When IrPd3Ge2Si2 (#99) is calculated with PET-OMat-S (machine-learned potential), the G_VRH is 38.44 GPa, the Young's modulus (Voigt–Reuss–Hill average) is 106.1 GPa, the elastic stiffness constant C11 is 159.2 GPa, the elastic stiffness constant C12 is 149.8 GPa, the elastic stiffness constant C13 is 120.5 GPa and the elastic stiffness constant C33 is 227.7 GPa. We ran r2SCAN+rVV10 on the cubic AlAs(100)/B3 BeTe(100) heterojunction, fit 2 and found that its ΔEv (film relative to the substrate) is -0.68 eV. When LaAuAs (#156) is calculated with DFT-r2SCAN, the wavelength of the dip in R(λ) is 440 nm and the reflectance at the dip minimum is 39 %. When Mg2TaNbN4 (#10) is calculated with DFT-r2SCAN, the elastic modulus c11 is 490 GPa, the elastic modulus c12 is 120 GPa, the elastic modulus c13 is 102 GPa, the elastic modulus c22 is 496 GPa, the elastic modulus c23 is 102 GPa and the elastic modulus c33 is 440 GPa. We ran GFN1-xTB (tight binding) on AgCu2I4 (#111) (+1% biaxial strain in the (110) plane) and found that its electronic density of states near the Fermi level (within about 0.2 eV) is 1.230 states/eV per atom, its E(ε) − E(0) is 0.952 meV per atom and its mean in-plane normal stress in the tension-positive convention is 0.377 GPa. We ran DFT-r2SCAN on Mg5Pd6Pt (#71) (remark: metallic, and in good metals electrons carry most of the heat) and found that its Pugh's ratio B/G is 2.60, its P-wave velocity VP is 4.63 km s⁻¹, its shear-wave speed cs is 2.34 km s⁻¹, its mean sound speed is 2.62 km s⁻¹, its Debye temperature θD is 313 K and its lower limit of lattice thermal conductivity is 0.83 W/mK. We ran DFT-PBEsol on Cs2SnCl4Br2 (#12) and found that its electron band mass is 0.60 m0. When Ta4NiP (I422) is calculated with DFT-r2SCAN, the Fermi-level density of states g(EF) in the presence of SOC is 0.52 per eV per atom and the spin-orbit-corrected cohesive energy E_coh is 6.97 eV atom⁻¹.